Calculated properties

| crystal | space group | functional | result |
|---|---|---|---|
| tetragonal Au2 Pd5 Te1 | I4/mmm, tetragonal | DFT-r2SCAN | shortest Pd–Pd bond length 2.80 Å; nearest-neighbour bond length d(Pd–Te) 2.80 Å; nearest-neighbour bond length d(Pd–Au) 2.83 Å |
| orthorhombic As1 Sb1 Se3 | Pnma, orthorhombic | r2SCAN+rVV10 | nearest-neighbour bond length d(As–Se) 2.57 Å; nearest-neighbour bond length d(Sb–Se) 2.62 Å |
| monoclinic Ag1 Co1 Y4 | C2/c, monoclinic | DFT-r2SCAN | nearest-neighbour bond length d(Y–Co) 2.72 Å; nearest-neighbour bond length d(Y–Ag) 3.04 Å |
| Y3Bi5O12 | I-43m | DFT-r2SCAN | nearest-neighbour bond length d(Bi–O) 2.07 Å; nearest-neighbour bond length d(Y–O) 2.27 Å |
| monoclinic Li2 Pa1 Sc1 Te4 | P2/m, monoclinic | r2SCAN+rVV10 | nearest-neighbour bond length d(Li–Te) 2.93 Å; nearest-neighbour bond length d(Sc–Te) 2.97 Å; nearest-neighbour bond length d(Pa–Te) 3.08 Å |
| SrAuO2 | Pmma | DFT-r2SCAN | nearest-neighbour bond length d(Au–O) 2.05 Å; nearest-neighbour bond length d(Sr–O) 2.50 Å |
| tetragonal Co2 La1 P1 Si1 | I4mm, tetragonal | DFT-r2SCAN | nearest-neighbour bond length d(Co–P) 2.25 Å; nearest-neighbour bond length d(Co–Si) 2.28 Å; nearest-neighbour bond length d(La–Co) 3.14 Å |
| K2InTe2 | Cmc21 | r2SCAN+rVV10 | nearest-neighbour bond length d(In–Te) 2.99 Å; nearest-neighbour bond length d(K–Te) 3.37 Å |
| tetragonal B2 Co1 Ru5 Zr2 | P4/mbm, tetragonal | DFT-r2SCAN | nearest-neighbour bond length d(Ru–B) 2.20 Å; nearest-neighbour bond length d(Co–Ru) 2.59 Å; nearest-neighbour bond length d(Zr–B) 2.62 Å |
| CsCl-type LaIn | Pm-3m | DFT-r2SCAN | nearest-neighbour bond length d(La–In) 3.43 Å |
| rhombohedral Dy1 Li4 Tb3 Te8 | R-3m, rhombohedral | r2SCAN+rVV10 | nearest-neighbour bond length d(Li–Te) 3.03 Å; nearest-neighbour bond length d(Dy–Te) 3.07 Å; nearest-neighbour bond length d(Tb–Te) 3.08 Å |
| tetragonal Ga1 Ni6 Zn1 | P4/mmm, tetragonal | DFT-r2SCAN | nearest-neighbour bond length d(Ni–Ga) 2.50 Å; shortest Ni–Ni bond length 2.50 Å; nearest-neighbour bond length d(Ni–Zn) 2.50 Å |
| monoclinic Ba4 Br2 Pt1 Se1 | P2/m, monoclinic | r2SCAN+rVV10 | nearest-neighbour bond length d(Ba–Pt) 3.09 Å; nearest-neighbour bond length d(Ba–Se) 3.23 Å; nearest-neighbour bond length d(Ba–Br) 3.39 Å |
| rhombohedral Ag4 Se5 Sn2 | R-3m, rhombohedral | r2SCAN+rVV10 | nearest-neighbour bond length d(Ag–Se) 2.53 Å; nearest-neighbour bond length d(Sn–Se) 2.92 Å |
| monoclinic Na1 Ni1 O6 W1 Yb1 | P21, monoclinic | r2SCAN+U | nearest-neighbour bond length d(W–O) 1.82 Å; nearest-neighbour bond length d(Ni–O) 2.05 Å; nearest-neighbour bond length d(Yb–O) 2.20 Å; nearest-neighbour bond length d(Na–O) 2.28 Å |
| monoclinic Co1 Ni5 Pt2 | C2/m, monoclinic | DFT-r2SCAN | shortest Ni–Ni bond length 2.45 Å; nearest-neighbour bond length d(Ni–Pt) 2.52 Å; nearest-neighbour bond length d(Co–Ni) 2.53 Å |
| orthorhombic Au1 Pd2 Y6 | Immm, orthorhombic | DFT-r2SCAN | shortest Pd–Pd bond length 2.70 Å; nearest-neighbour bond length d(Y–Pd) 2.76 Å; nearest-neighbour bond length d(Y–Au) 3.06 Å |
| Y2ZrAg | P4/mmm | DFT-r2SCAN | nearest-neighbour bond length d(Y–Ag) 3.15 Å; nearest-neighbour bond length d(Y–Zr) 3.36 Å |
| monoclinic As2 Ba2 Cu1 O8 | C2/m, monoclinic | r2SCAN+U | nearest-neighbour bond length d(As–O) 1.66 Å; nearest-neighbour bond length d(Cu–O) 1.95 Å; nearest-neighbour bond length d(Ba–O) 2.61 Å |
| triclinic C9H13N4NdO9 | P-1, triclinic | r2SCAN+rVV10 | nearest-neighbour bond length d(O–H) 0.96 Å; nearest-neighbour bond length d(C–H) 1.08 Å; nearest-neighbour bond length d(C–O) 1.26 Å; shortest N–N bond length 1.31 Å; nearest-neighbour bond length d(C–N) 1.34 Å; shortest C–C bond length 1.39 Å |
| hexagonal Al1 Pt1 Ti1 | P-62c, hexagonal | DFT-r2SCAN | nearest-neighbour bond length d(Pt–Al) 2.53 Å; nearest-neighbour bond length d(Ti–Pt) 2.70 Å |
| orthorhombic SrI2·H2O | Pnma, orthorhombic | r2SCAN+rVV10 | nearest-neighbour bond length d(O–H) 0.97 Å; nearest-neighbour bond length d(Sr–O) 2.68 Å; nearest-neighbour bond length d(H–I) 2.88 Å |
| cubic Al2 C1 Co1 Nb3 | Fd-3m, cubic | DFT-r2SCAN | nearest-neighbour bond length d(Nb–C) 2.18 Å; nearest-neighbour bond length d(Co–Al) 2.50 Å |
| triclinic C17H15N7O | P-1, triclinic | r2SCAN+rVV10 | nearest-neighbour bond length d(H–N) 1.02 Å; nearest-neighbour bond length d(C–H) 1.08 Å; nearest-neighbour bond length d(C–N) 1.16 Å; nearest-neighbour bond length d(C–O) 1.23 Å |